Computed values

- Tl2SiS3 [C2/m]: r2SCAN+rVV10 calculated band gap 2.13 eV [observed: Tl2SiS3 (P-1): band gap 2.6 eV]
- Li₄BaAs₂ [#166], (112̄0) facet, 11.1 Å film: WC (remark: doubtful: it includes the strain energy of another functional's geometry) surface energy 0.82 J m⁻²
- Y₂HfN₃ [#139]: r2SCAN meta-GGA daylight transmittance of a 10 nm film 93 %, hyperbolic bandwidth 0.00 eV, average interband dielectric loss factor ε″ over the 800–2500 nm band 0.81
- zinc blende beryllium monosulfide [#216]: r2SCAN+rVV10 theoretical density 2.38 g/cm^3, formation energy with respect to competing phases -1237 meV per atom, cohesive energy E_c 4.72 eV per atom [observed: density 2.36 g/cm³ (ZnS type), cohesive energy 200.8 kcal/mol (zincblende)]
- Tl(0001) on Mg2SiO4(100) (olivine structure): r2SCAN+rVV10 (remark: this method failed a lab check: a work of adhesion's change between two substrates) interfacial cleavage energy 0.60 J m⁻², work of adhesion W_ad (at most 2γ_metal) 0.60 J m⁻², angle of contact 74 °
- In₂STe₂ [#43], neutral Te vacancy, 30-atom cell: HSE06 hybrid DFT average outward movement of the atoms coordinating the defect site 0.015 Å, max. displacement of host atoms 1.499 Å
- CaLaN₄ [#5]: r2SCAN meta-GGA hyperbolic bandwidth 1.26 eV, average interband dielectric loss factor ε″ over the 800–2500 nm band 11
- AgIrBr₂F₄ [#2]: r2SCAN meta-GGA DOS at E_F with SOC 0.32 per eV per atom
- R-3c InF3(0001) on P63/mmc InSe(0001): r2SCAN+rVV10 with HSE06 band edges VBO (InF₃ relative to InSe) -4.49 eV, CBO (InF₃ relative to InSe) 0.821 eV
- SmPd2Ga2 [I4/mmm]: r2SCAN meta-GGA minimum palladium–gallium bond distance d_min 2.51 Å, minimum samarium–gallium bond distance d_min 3.24 Å
- Ru₂GaB [#63]: r2SCAN meta-GGA ε_2^inter(0.5 eV) 22, ε_2^inter(0.75 eV) 12, ε_2^inter(1 eV) 13, ε_2^inter(1.25 eV) 15, ε_2^inter(1.5 eV) 18, ε_2^inter(2 eV) 25
- LiCoAlF₆ [#102]: r2SCAN+U V_zz(Li) 0.052 ×10²¹ V/m², EFG asymmetry parameter η at the Li site 0.87, Li quadrupolar coupling constant C_Q (absolute value) 0.050 MHz, highest ν_NQR(Li) 0.028 MHz, V_zz(Co) -10.0 ×10²¹ V/m², EFG asymmetry parameter η at the Co site 0.21
- CuNi2Mn3(PO4)6 [P1]: r2SCAN+U copper 3d occupation number per atom 9.1, centre of gravity of the occupied Cu 3d states with respect to the top of the valence band -3.25 eV, nickel 3d occupation number per atom 8.2, centre of gravity of the occupied Ni 3d states with respect to the top of the valence band -3.51 eV, manganese 3d occupation number per atom 4.8, centre of gravity of the occupied Mn 3d states with respect to the top of the valence band -5.18 eV
- VWSi2C4 [P3m1]: DFT (PBEsol) average DOS within approximately ±0.2 eV of the Fermi level 0.328 states/eV per atom
- amorphous Sn54Ge26W20 oxide: r2SCAN meta-GGA (remark: a learned potential made the glass) low-frequency dielectric constant 11.9
- sodium tellurate(IV) (Na₂TeO₃) [#150]: r2SCAN meta-GGA lowest optical-branch frequency at the BZ center (negative for an imaginary mode) -52.13 1/cm, average ε_∞ 2.954, direction-averaged n(0) 1.719, double refraction (n_e − n_o) -0.096